Computed values

Task: estimate the r2SCAN+rVV10 result for GeAsP [P1].
Answer: E_form 0.07 eV atom⁻¹

Task: estimate the LDA+U result for Co₂PdSiO₄ [Fmm2] (+1.5% biaxial strain in the (001) plane).
Answer: magnetic moment per atom 0.75 Bohr magnetons per atom

Q: What does r2SCAN-L give for Pt₄Au₃ [R3] (remark: doubtful: it includes the strain energy of another functional's geometry)?
A: The E_form is 0.05 eV atom⁻¹.

Task: estimate the r2SCAN+rVV10 result for Ta4BTe4 [Pbam].
Answer: Ta 5d partial density of states at the Fermi level per eV per Ta atom 0.62, B 2p partial density of states at the Fermi level per eV per B atom 0.007, Te 5s partial density of states at the Fermi level per eV per Te atom 0.003 and Te 5p partial density of states at the Fermi level per eV per Te atom 0.35

Task: estimate the r²SCAN result for Li4TaN3 [Ibca] (at 600 K).
Answer: phonon frequency at 50% of cumulative κ_lat (grain size 100 nm) 72 cm^-1 and phonon frequency at 90% of cumulative κ_lat (grain size 100 nm) 405 cm^-1

Q: What does r2SCAN+U give for RaLaCo₂O₅ [C2/m]?
A: The Js is 0.092 T.

Task: estimate the r2SCAN+U result for BaLaCoO₄ [Cm].
Answer: elastic stiffness C46 -2.3 GPa

Q: What does r2SCAN+rVV10 give for Cs₂Sc₂PaTe₆ [C2/m]?
A: The Js is 0.027 T.